| Formula | Symmetry | Theory | Remark | Formation energy [eV/atom] |
|---|---|---|---|---|
| trigonal Li7B8C8 | P-3m1, trigonal | r2SCAN | - | -0.37 |
| triclinic Zn2SnSiBiAs3 | P1, triclinic | BEEF-vdW | - | -0.07 |
| orthorhombic CrMn3N | Pmn2_1, orthorhombic | r2SCAN | - | -0.25 |
| orthorhombic Ba3Pd2Te | Pmmn, orthorhombic | r2SCAN+rVV10 | - | -1.00 |
| rhombohedral LuSbO3 | R3m, rhombohedral | PBEsol+D3(BJ) | - | -2.49 |
| orthorhombic Ba8Sb3As | Amm2, orthorhombic | WC | doubtful: it includes the strain energy of another functional's geometry | -0.96 |
| monoclinic Tl2La4Ag4Te9 | C2/m, monoclinic | r2SCAN | - | -1.11 |
| 6H-BaFeO3 | - | r2SCAN | - | -2.24 |
| tetragonal RaY2PdO5 | P4/mbm, tetragonal | r2SCAN | - | -2.91 |
| trigonal Sr6Cr2Ge3WO18 | P-3m1, trigonal | r2SCAN | - | -2.66 |
| hexagonal Zr3Pb | P6_3/mmc, hexagonal | LDA | - | -0.25 |
| trigonal SrPuRuO6 | P-31c, trigonal | r2SCAN | - | -2.37 |